Computed values

r2SCAN meta-GGA run on Al5 Ir6 Zn1 (Cmmm, no. 65) finished: theoretical electronic band gap = 0.00 eV
r2SCAN+U run on Ba1 Cd1 Co1 F6 (P-31c, no. 163) finished: energy above the ground-state hull = 52 meV atom⁻¹, mass per unit volume = 4.61 g/cm3
PBEsol+DMFT run on Au3 Rh1 (Pm-3m, no. 221) finished: max. long-lived d moment (PM state) = 0.235 Bohr magnetons, max. d-shell μ_inst = 1.197 Bohr magnetons, quasiparticle mass renormalization = 1.273
r2SCAN meta-GGA run on YTiO3F (C2/m) finished: formation energy from the elements = -3.75 eV/atom